Calculated properties

a learned potential, Reuss's bound at 300 K, on a structure that the potential relaxed and DFT didn't gives ilmenite-type MgGeO3 a MLFF Reuss bound on the bulk modulus at T = 300 K of 184.3 GPa. Measurements on MgGeO3 (R-3) find a bulk modulus of 195 GPa (ilmenite, diamond-anvil powder XRD).